compound	symmetry	case	functional	result
antiperovskite PdMn$_3$N(110)	Pm$\bar{3}$m, no. 221	a half layer of Mn termination above MnPdN	DFT (r2SCAN)	surface energy 1.82 J/m²
trigonal Np$_2$N	P$\bar{3}$m1, no. 164	-	DFT (r2SCAN)	energy of formation -1.03 eV per atom
KHfCl14	P1	-	hybrid DFT (HSE06)	calculated band gap 1.20 eV
orthorhombic Rb$_5$CsO$_2$	Amm2, no. 38	-	r2SCAN+rVV10	electrons per atom (filled shells, Cs 5p) 5.9; band centre from the Fermi level (filled shells, Cs 5p) -9.86 eV; electrons per atom (filled shells, Rb 4p) 6.0; band centre from the Fermi level (filled shells, Rb 4p) -12.43 eV; electrons per atom (filled shells, O 2p) 5.3; band centre from the Fermi level (filled shells, O 2p) -1.53 eV